Simulation summary

Ag1 As1 S4 Zn1 (I-4, #82) / BEEF-vdW / volume of the conventional unit cell (Z = 2) 320.7 Å³
O5 Sb1 V1 (Amm2, #38) / GGA-PBE / volume of the conventional unit cell 182.6 Å³ / number of atoms in the cell 14